DFT results

## orthorhombic RuTe2
HSE06 + SOC results
electrical conductivity per relaxation time σ/τ of the undoped material at 600 K: 0.00047 ×10¹⁸ per Ω m s
electrical conductivity per relaxation time σ/τ of the undoped material at 900 K: 0.023 ×10¹⁸ per Ω m s

## TiMnAl2 [P4/mmm], (102) facet, top layer TiMnAl2, then TiMnAl2
r2SCAN meta-GGA results
local magnetic moment of the topmost Mn atoms: 3.80 Bohr magnetons

## Ca2Zn2AsS2Cl [Imm2]
HSE06 hybrid DFT results
computed band gap Eg: 1.4 eV

## BaNb2F11 [Ibam]
r2SCAN meta-GGA results
log-log slope of magnetic moment versus volume: 0.02
bulk modulus of elasticity: 52.9 GPa

## FeCu6Zn12 [R-3]
r2SCAN meta-GGA results
mean Bader atomic volume of iron: 11.4 Å³
mean Bader atomic volume of copper: 12.9 Å³
mean Bader atomic volume of zinc: 13.5 Å³

## Ba3ZnIrO6 [C2/c]
r2SCAN meta-GGA results
remark: without LO-TO splitting
ω_max(Γ): 622 cm⁻¹

## GeAsTe3 [P21/m], (100) surface, ending in half a plane of Ge over Te
r2SCAN+rVV10 results
work function: 4.7 eV

## defect wurtzite C2HN3, T = 600 K
r2SCAN meta-GGA results
cubic anharmonic force as a percentage of the harmonic force at classical thermal displacements: 12
100 × τ_4ph⁻¹/τ_total⁻¹ for heat-carrying modes: 12

## Sr3Mg3In8 [Immm]
r2SCAN meta-GGA results
plasma frequency along the a axis: 3.7 eV
b-axis plasma energy: 2.9 eV
ħω_p,c: 4.2 eV

## TbTe3 [Cmcm]
r2SCAN+rVV10 results
volume-normalized absorption cross section of a small nanosphere in water (400–700 nm): 23 μm²/μm³
volume-normalized absorption cross section of a small nanosphere in water (700–1350 nm): 1.9 μm²/μm³

## ZrCu2Zn [Fm-3m]
DFT (PBEsol) results
electron-phonon-coupling-weighted log-average phonon energy: 10.9 meV
λep⟨(ħω)²⟩: 72 meV²

## Hf2TaVCr8 [P-4m2]
MACE-MPA-0 (machine-learned potential) results
compression modulus: 178 GPa

## α-GaGeTe, electrons
r2SCAN + SOC results
remark: The undoped crystal's own electrons and holes change the coefficient by 10 μV/K or more up to 10¹⁸ per cm³ at 600 K and up to 10¹⁹ at 900 K, and the second set's often at heavier doping and lower temperature too. Those values hang on the gap, and on giving electrons and holes the same relaxation time. r2SCAN usually makes a gap too narrow. HSE06 gives these bands a gap of 0.80 eV
(PF/τ)_max (300 K): 16 ×10¹⁰ W/(m K² s)
(PF/τ)_max (600 K): 41 ×10¹⁰ W/(m K² s)
(PF/τ)_max (900 K): 64 ×10¹⁰ W/(m K² s)

## KGdTe2 [R-3m], +1% uniaxial strain along [1-100]
DFT (PBEsol) results
net spin moment: 1.8 μB/atom

## PdPbF6 [R-3], +2% biaxial strain in the (0001) plane
HSE06 hybrid DFT results
remark: doubtful: it relaxed to a cell whose proportions differ from the given one's by over 8%
computed lowest direct band-gap energy E_dir: 3.589 eV
ΔE vs. the undeformed cell: 0.298 meV per atom
half-trace of the in-plane stress tensor (compression negative): 0.141 GPa

## NiAlSi [Pnma]
r2SCAN meta-GGA results
compression modulus: 150 GPa